When half-Heusler HfIrSb is calculated with a search for surface states (r2SCAN) (remark: may differ on a face or cut of like energy), the calculated combined extension of occupied and unoccupied surface states into the gap is 1.19 eV, the calculated energy by which filled surface states extend into the bandgap is 0.25 eV and the calculated extent of unoccupied surface states into the band gap is 0.94 eV.